chalcopyrite AgInS$_2$; r²SCAN+rVV10; energy of the α-NaFeO$_2$-type polymorph relative to this structure 5 meV per atom